{"compound": "HfSi2C3", "space_group": "Imm2", "method": "HSE06 hybrid DFT", "theoretical band gap [eV]": 1.3}
{"compound": "C10H7N3", "space_group": "P-1", "method": "HSE12s", "theoretical band gap [eV]": 3.1}
{"compound": "rock-salt PbSe", "space_group": "Fm-3m", "experimental value": "band gap = 0.28 eV (direct)", "method": "HSE06 hybrid DFT", "theoretical band gap [eV]": 0.8}
{"compound": "CuIn", "space_group": "C2/m", "method": "r2SCAN meta-GGA", "theoretical band gap [eV]": 0.0}
{"compound": "ZrMo3V2N6", "space_group": "P3m1", "method": "GGA-PBEsol", "theoretical band gap [eV]": 0.0}
{"compound": "FrYbCdTe3", "space_group": "Cmcm", "method": "r²SCAN+rVV10", "theoretical band gap [eV]": 0.0}
{"compound": "ordered Hf2.5Zr0.5Rh2", "space_group": "P4/mmm", "method": "optB88-vdW", "theoretical band gap [eV]": 0.0}
{"compound": "ordered ZnTe0.5Se0.5", "space_group": "P-4m2", "experimental value": "ZnTe0.5Se0.5 (alloy, F-43m): band gap = 2.3 eV", "method": "G0W0 with spin-orbit coupling", "theoretical band gap [eV]": 2.1}
{"compound": "Co2Pt4Ni3", "space_group": "C2/m", "system": "(100) face, 12.2 Å film", "method": "HSE06 hybrid DFT", "theoretical band gap [eV]": 0.0}
{"compound": "Sr2CuZn2Sb3", "space_group": "P6_3/mmc", "method": "r²SCAN+D3(BJ)", "theoretical band gap [eV]": 0.0}
{"compound": "RbLiReBr6", "space_group": "P-31c", "method": "HSE06 hybrid DFT", "theoretical band gap [eV]": 2.9}
{"compound": "Cd2Al2SiGeO8F2", "space_group": "C2", "system": "-2.4% uniaxial strain along [010]", "method": "GGA-PBEsol", "theoretical band gap [eV]": 2.7}
{"compound": "Zn3Al5", "space_group": "Cmmm", "method": "HISS+SOC", "theoretical band gap [eV]": 0.0}
{"compound": "Cr2Mn3Ga", "space_group": "P-3m1", "method": "r2SCAN meta-GGA", "theoretical band gap [eV]": 0.0}
{"compound": "CH7N7O4", "space_group": "Pc", "system": "at 2 GPa", "method": "LAK", "theoretical band gap [eV]": 2.3}
{"compound": "RuRhGaSi", "space_group": "F-43m", "method": "HSE06 hybrid DFT", "theoretical band gap [eV]": 0.0}
{"compound": "InGa2BP4", "space_group": "Pm", "system": "on the lattice of InGa2BAs4", "method": "HISS", "theoretical band gap [eV]": 1.3}
{"compound": "AgCuF6", "space_group": "R-3", "method": "HISS", "theoretical band gap [eV]": 3.5}
{"compound": "ordered Mg3As1.5P0.5", "space_group": "Ia-3", "method": "r²SCAN+rVV10", "theoretical band gap [eV]": 1.7}
{"compound": "ScGaTe3", "space_group": "Pnma", "method": "HSE06 hybrid DFT", "theoretical band gap [eV]": 1.3}
{"compound": "Na2ZnSiTe4", "space_group": "I-4", "system": "at 2 GPa", "method": "DD-RSH-CAM", "theoretical band gap [eV]": 2.0}
{"compound": "RhSb", "space_group": "P2_13", "method": "AM05", "theoretical band gap [eV]": 0.0}
{"compound": "Pt3Cu4Zn", "space_group": "P6_3/mmc", "method": "r2SCAN meta-GGA", "theoretical band gap [eV]": 0.0}
{"compound": "C12H9NO3S2", "space_group": "P-1", "method": "r²SCAN+rVV10", "theoretical band gap [eV]": 2.1}
{"compound": "α-ScO(OH)", "space_group": "Pnma", "method": "r²SCAN+rVV10", "theoretical band gap [eV]": 5.2}
{"compound": "ZrPdGe", "space_group": "P6_3mc", "method": "r2SCAN meta-GGA", "theoretical band gap [eV]": 0.0}
{"compound": "Fe3Rh2Pd", "space_group": "P4/mmm", "method": "HSE06 hybrid DFT", "theoretical band gap [eV]": 0.0}
{"compound": "NaSmS2", "space_group": "R-3m", "method": "GW (G0W0@r²SCAN)", "remark": "4f levels left out", "theoretical band gap [eV]": 3.9}
{"compound": "Al10Si2O19", "space_group": "Pm", "method": "r²SCAN+rVV10", "theoretical band gap [eV]": 4.6}
{"compound": "Ca2RhNi2", "space_group": "Immm", "method": "AM05", "theoretical band gap [eV]": 0.0}
{"compound": "V4AlC3 MAX phase", "space_group": "P6_3/mmc", "method": "r2SCAN meta-GGA", "theoretical band gap [eV]": 0.0}
{"compound": "C19H15OP", "space_group": "P-1", "method": "r²SCAN+rVV10", "theoretical band gap [eV]": 2.4}